the RPA on the volume (on PBEsol's orbitals) gives Zn2VN3 (space group Cmc2_1) a V_0 (RPA) of 11.75 A^3/atom.